Calculated properties

Crystal	Symmetry	System	Method	Remark	Result
ZrFe₃Co₈Al₄	#139	(102) slab	DFT-r2SCAN	-	workfunction 4.54 eV
Zr₃PdPt₂Al₃	#189	-	DFT-r2SCAN	-	free-carrier plasma energy without interband screening 3.08 eV; lowest bare plasma energy over all polarisations 0.93 eV; lowest plasmon excitation energy 16.16 eV; percentage of solar radiation absorbed by an opaque slab 44 %; visible transmittance T_vis at a film thickness of 10 nm 17 %; spectral width of the indefinite-permittivity range 0.35 eV
magnesium oxide	-	Ga-vacancy pair (Ga_Mg–V_O)	DFT-HSE06	-	complex binding energy (p-type limit, E_F = E_v, > 0 is attractive) -0.74 eV; complex binding energy (E_F = E_v + E_g/2, > 0 is attractive) 0.28 eV; complex binding energy (n-type limit, E_F = E_c, > 0 is attractive) 0.78 eV; complex binding energy (neutral pair from neutral constituents, > 0 is attractive) 1.19 eV
Ti₄IrPt₃Ge₄	#215	-	DFT-HSE06	doubtful: it includes the strain energy of another functional's geometry	formation energy referenced to the F4̄3m phases of TiPtGe and TiIrGe -3.461 meV per atom
Mg₂VN₃	#36	substitutional S impurity at the N site, 8b site (0.15, 0.18, 0.58)	r²SCAN with HSE06 band edges	further charges may be stable	ZPL energy for hole capture by the 0 charge state 2.27 eV; lattice relaxation energy for hole capture by the 0 charge state 0.41 eV; ⟨ħω⟩ (h⁺ capture, initial q = 0) 88 meV; HR factor S, lower limit (h⁺ capture, charge state 0) 4.6; emission maximum assuming radiative hole capture by a center of charge 0 1.86 eV
CsRbFeCl₄	#2	-	r²SCAN+U+rVV10	-	main component V_zz of the EFG tensor at Cs 2.33 ×10²¹ V/m²; quadrupole asymmetry parameter for cesium 0.63; Cs NQCC (absolute value) 0.193 MHz; highest Cs NQR frequency 0.040 MHz; main component V_zz of the EFG tensor at Rb -3.43 ×10²¹ V/m²; quadrupole asymmetry parameter for rubidium 0.87
CrSn₄Se₈	#166	neutral Sn-site vacancy (site 1 of 2), periodic cell with 26 atoms	PBEsol+DMFT	-	largest screened d-shell local moment in the paramagnetic phase 3.139 Bohr magnetons; largest equal-time local magnetic moment of any d shell 3.378 Bohr magnetons
a-ZrO₂–Zr₃Al interface	-	-	DFT-r2SCAN	a learned potential made the glass	separated-electrode WF 3.40 eV; unrelaxed W_sep 3.91 J/m²
NaPTeO₅	#2	(101̄) slab, top layer Na, then O	DFT-r2SCAN	-	outward relaxation of surface Na atoms relative to the slab center -0.31 Å
Sc₂Co₅NiB₄	#65	-	MACE-MPA-0 (machine-learned potential)	-	bulk modulus B_0 220 GPa
ScMn₂Si₂	#139	-	PBEsol+SOC	-	DOS near E_F (about ±0.2 eV) 0.586 states/eV per atom; largest atomic spin magnetic moment 1.778 Bohr magnetons; maximum magnitude of the site-projected orbital moment 0.026 Bohr magnetons
YScS₃	#62	300 K	DFT-r2SCAN	-	median speed of the phonons responsible for heat conduction along the hardest heat-flow direction 1.7 km s⁻¹; median relaxation time τ of the heat carriers in the most thermally resistive direction 3.0 ps
Rh₂Ni₂MgIn₃	#69	-	MACE-MPA-0 (machine-learned potential)	-	polycrystalline shear wave velocity 2.190 km s⁻¹; θ_D from the mean sound velocity 290.8 K
ErYCu2O4	P-3m1	-	DFT-r2SCAN	-	VB1–VB2 splitting 0.00 eV
HfS₂ monolayer/W(100)	-	-	r²SCAN+rVV10	the sheet didn't stay whole	unrelaxed work of adhesion 2.49 J/m²; monolayer–substrate separation 1.94 Å; WF of the contact 4.20 eV; vacuum level (VL) shift due to the added sheet 0.912 eV
BaRh₆SiSb₃	#187	-	DFT-r2SCAN	-	quadrupole asymmetry parameter for antimony 0.47; Sb NQCC (absolute value) 156 MHz; highest Sb NQR frequency 45.0 MHz
BeAl₂S₄	#121	300 K	DFT-r2SCAN	-	3rd-order/2nd-order force ratio in percent for thermal displacements with classical statistics 15; 4ph percentage of the scattering rate of heat-carrying modes 5; wave-like tunneling share of κ_L in percent 0.00
Cu6Hg3As4S12	R3	-	DFT-HSE06	-	computed minimum direct energy gap 1.25 eV; computed band gap including spin-orbit coupling 1.25 eV; computed E_g^dir (with SOC) 1.25 eV
Zr₃Pt₃Zn₂Al	#38	-	DFT-r2SCAN	-	density of states at the Fermi level with spin-orbit coupling 0.53 per eV per atom; cohesive energy with SOC 5.29 eV/atom
Hf₄SSe₅Te₂	#6	-	r²SCAN+rVV10	-	heat of formation -1.25 eV/atom
Ag₂SiS₃	#14	+1% (001) biaxial strain	DFT-HSE06	-	computed smallest valence-to-conduction band gap at the same k-point 2.751 eV
fluoride garnet Na₃Li₃In₂F₁₂	-	-	DFT-r2SCAN	-	linear pressure coefficient of E_g 35.7 meV/GPa; computed derivative of the band gap with respect to ln V -1.57 eV; computed rate of change of the minimum vertical gap with the natural logarithm of volume -1.57 eV; K 44.0 GPa
F4̄3m BP(110)/Fm3̄m BaS(100) stack, coincidence cell 2	-	-	r²SCAN+rVV10 with HSE06 band edges	-	VBO (BP relative to BaS) -0.155 eV; CBO (BP relative to BaS) -1.27 eV
mullite-type BiMn₂O₅	-	-	r²SCAN0	-	isotropic shear modulus 79.5 GPa; tensile modulus (isotropic) 203 GPa; orientation-averaged Poisson's ratio 0.278; second-order elastic constant C11 168 GPa; second-order elastic constant C12 111 GPa; second-order elastic constant C13 87.3 GPa